Simulation summary

| Crystal | Space group | Functional | Result |
|---|---|---|---|
| hexagonal Ti4SnSiC2 | #187 | DFT-r2SCAN | volume of the conventional unit cell 111.0 Å³; number of formula units Z 1 |
| Ag3VO4 | P-43n | DFT-r2SCAN | cell volume (Z = 2) 227.2 Å³; volume per atom 14.20 Å³ |
| monoclinic Zr7TiMo16O64 | #12 | rev-vdW-DF2 | volume of the unit cell 2856 Å³; number of formula units Z 2 |
| Ti2HfCN2 | I4/mmm | DFT (LDA) | unit cell volume 121.7 Å³; number of formula units Z 2 |